Calculated properties

r2SCAN+U+rVV10 run on Rb2MnI2Cl4 (No. 139) finished: formation energy from the elements = -1.45 eV/atom
hybrid DFT (HSE06) run on Cd5Be3S7Te (No. 8) finished: shortest Be–neighbor distance in the first coordination shell = 2.060 Å, distance from beryllium to the furthest atom in its first coordination sphere = 2.393 Å
DFT (r2SCAN) run on Ir5PdAl6 (Cmmm), 193Ir Mössbauer spectrum finished: mean isomer shift δ with respect to metallic iridium = -0.42 mm/s
HISS run on ordered Cd0.5Hg0.5S0.5Se0.5 (No. 31) finished: average electron effective mass = 0.11 mₑ
DFT (r2SCAN) run on Hf3Ga5 (Pmmm) finished: V/N = 17.5 Å³ per atom
SevenNet-l3i5 (machine-learned potential) run on Sc3CuO (No. 221) finished: polycrystalline longitudinal elastic wave velocity vl = 5.736 km/s, transverse elastic wave velocity in the polycrystal = 3.089 km/s, Debye temperature ΘD from the average sound velocity = 406.1 K
r2SCAN+U run on Ba2CuAlF9 (P21) finished: V/N = 14.0 Å³ per atom
r2SCAN+rVV10 run on LiAg3Sc4S8 (R-3m) finished: volumetric mass density = 4.22 g/cm³, energy above the convex hull of competing phases = 27 meV per atom, cohesive energy = 4.85 eV/atom
DFT (r2SCAN) run on CaFeOSe (Cmc21), (130) surface, ending in O over Fe finished: calculated surface band gap = 1.06 eV
r2SCAN+rVV10 run on cubic HfO2(111) covered by tetragonal CuAl2(110) finished: smallest cross-interface atomic separation = 1.82 Å, interface dipole (ID) = 1.22 eV
r2SCAN + spin-orbit coupling run on antiperovskite Sc3TlC, holes (remark: The undoped crystal's own electrons and holes change the coefficient by 10 μV/K or more up to 10²⁰ per cm³ at 300 K, up to 10²⁰ at 600 K and up to 10²¹ at 900 K, and the second set's often at heavier doping and lower temperature too. Those values, of which some even have their sign reversed, hang on the overlap, and on giving electrons and holes the same relaxation time. r2SCAN can close a real gap. HSE06 gives these bands no gap) finished: max. power factor/τ (T = 300 K) = 10 ×10¹⁰ W/(m K² s), max. power factor/τ (T = 600 K) = 28 ×10¹⁰ W/(m K² s), max. power factor/τ (T = 900 K) = 38 ×10¹⁰ W/(m K² s)
r2SCAN+rVV10 run on SnTe2 (R-3m) finished: imaginary dielectric function ε2 (interband only) at 0.5 eV = 27, imaginary dielectric function ε2 (interband only) at 0.75 eV = 35, imaginary dielectric function ε2 (interband only) at 1 eV = 37, imaginary dielectric function ε2 (interband only) at 1.25 eV = 26, imaginary dielectric function ε2 (interband only) at 1.5 eV = 20, imaginary dielectric function ε2 (interband only) at 2 eV = 13
DFT (r2SCAN) run on SrCu9Si4 (No. 140) finished: Bader volume averaged over Sr sites = 17.2 Å3, Bader volume averaged over Cu sites = 12.4 Å3, Bader volume averaged over Si sites = 14.9 Å3
r2SCAN+rVV10 run on C18H18N2O2 (No. 2) finished: Bader volume averaged over C sites = 10.1 Å3, Bader volume averaged over H sites = 6.1 Å3, Bader volume averaged over O sites = 17.8 Å3, Bader volume averaged over N sites = 14.5 Å3
r2SCAN + spin-orbit coupling run on SmOF (No. 166), conduction electrons finished: thermopower S with 1e+18 carriers/cm³ at 900 K = -745 μV K⁻¹, thermopower S with 1e+19 carriers/cm³ at 900 K = -547 μV K⁻¹, thermopower S with 1e+20 carriers/cm³ at 900 K = -348 μV K⁻¹, thermopower S with 1e+21 carriers/cm³ at 900 K = -151 μV K⁻¹
r2SCAN+U run on NiFeSnO4 (No. 74) finished: nickel electric field gradient (Vzz) = 1.70 ×10²¹ V/m², Ni quadrupolar asymmetry parameter ηQ = 0.12, magnitude of the Ni quadrupole coupling constant = 6.67 MHz, highest Ni NQR frequency = 3.34 MHz, iron electric field gradient (Vzz) = 15.2 ×10²¹ V/m², Fe quadrupolar asymmetry parameter ηQ = 0.83
DFT (r2SCAN) run on Ta4WRu3 (I4/mmm) finished: interband ε2 averaged over 800–2500 nm = 32
DFT (r2SCAN) run on ordered Zr0.5Ti0.5O2 (No. 13) finished: Bader volume averaged over Zr sites = 9.8 Å3, Bader volume averaged over Ti sites = 6.9 Å3, Bader volume averaged over O sites = 11.7 Å3
hybrid DFT (HSE06) run on Na3CuSe2 (R-3c) finished: calculated direct band gap = 3.58 eV, bandgap calculated with spin–orbit coupling (SOC) = 2.87 eV
r2SCAN + spin-orbit coupling run on Zr6CrTe2 (No. 189) finished: magnetocrystalline anisotropy energy per unit volume = 0.57 MJ/m³, anisotropy energy E_ani = 0.70 meV per magnetic atom
DFT (r2SCAN) run on Cu5Ge2 (No. 160) finished: plasma frequency ωp = 7.48 eV, rms band velocity at the Fermi level = 9.84 ×10⁵ m/s, ρ·λ = 8.78 ×10⁻¹⁶ Ω m², ħω_p,min = 7.16 eV, highest plasma frequency ωp in any direction = 7.64 eV, resistivity × MFP along the best axis = 8.43 ×10⁻¹⁶ Ω m²
hybrid DFT (HSE06) run on pyrochlore Bi2Pt2O7 finished: calculated direct band gap = 2.28 eV, volumetric mass density = 10.95 g/cm³, energy above the convex hull of competing phases = -15 meV per atom
hybrid DFT (HSE06) run on DyMn2Si2 (No. 139) (remark: doubtful) finished: V/N = 17.8 Å³ per atom
r2SCAN+rVV10 run on Rh(001)/HfSiO4(100) finished: metal–substrate distance = 1.92 Å
DFT (r2SCAN) run on Hg2ZnTe3 (I4/mmm) finished: calculated band gap Eg = 0.00 eV
r2SCAN+U run on PaZrMoO6 (No. 163) finished: spacing between the uppermost valence band and the next one of like spin = 0.11 eV
HSE06 + spin-orbit coupling run on Ca4Sb2S (No. 122), conduction electrons finished: max. power factor/τ (T = 300 K) = 12 ×10¹⁰ W/(m K² s), max. power factor/τ (T = 600 K) = 29 ×10¹⁰ W/(m K² s), max. power factor/τ (T = 900 K) = 39 ×10¹⁰ W/(m K² s)
r2SCAN shifted to the HSE06 gap run on Tl3ZrF7 (R3m) finished: optical absorption edge at 1 μm⁻¹ (direct transitions only) = 4.57 eV, calculated onset energy in excess of the band gap Eg = 0.25 eV, optical absorption edge at 10 μm⁻¹ (direct transitions only) = 4.95 eV, absorption coefficient at 589 nm from direct transitions = 0.00 per μm, ideal solar cell efficiency for a 0.5 μm thick absorber with direct absorption only = 0.0 %
r2SCAN+rVV10 run on Fr2Pb3I8 (No. 12) finished: 6s-projected electron count per Pb site in the occupied bands = 2.0, DOS-weighted average of E − E_VBM over occupied Pb 6s states = -6.61 eV, 6p-projected electron count per Pb site in the occupied bands = 1.6, 5p-projected electron count per I site in the occupied bands = 5.4, DOS-weighted average of E − E_VBM over occupied I 5p states = -1.11 eV
r2SCAN+rVV10 run on cubic CuBr(110)/cubic ZnSe(110) heterojunction (remark: not checked against measurements) finished: valence band offset (CuBr relative to ZnSe) = 1.01 eV, conduction band offset (CuBr relative to ZnSe) = 0.10 eV
r2SCAN with the coupling to phonons run on Li3Mo2N4 (No. 166), spin-orbit: if heavy finished: r2SCAN electronic specific heat coefficient γ, including any spin-orbit correction = 5.90 mJ/(mol K²)
DFT (r2SCAN) run on CaLaCu2 (No. 38) finished: density of states at the Fermi energy = 0.78 per eV per atom